DFT results

formula, space group, method, result
Rb2Li2ThO4, C2/m, r²SCAN, EFG Vzz (Rb) 3.44 ×10²¹ V/m²; (Vxx − Vyy)/Vzz at the Rb site 0.90; magnitude of the Rb quadrupole coupling constant 11.1 MHz; maximum rubidium nuclear quadrupole resonance (NQR) frequency 6.25 MHz; EFG Vzz (Li) 0.146 ×10²¹ V/m²; (Vxx − Vyy)/Vzz at the Li site 0.27
Rb2InP2S7, C2/m, r2SCAN+rVV10, EFG Vzz (Rb) 1.01 ×10²¹ V/m²; (Vxx − Vyy)/Vzz at the Rb site 0.45; magnitude of the Rb quadrupole coupling constant 3.25 MHz; maximum rubidium nuclear quadrupole resonance (NQR) frequency 1.68 MHz; EFG Vzz (In) -8.19 ×10²¹ V/m²; (Vxx − Vyy)/Vzz at the In site 0.21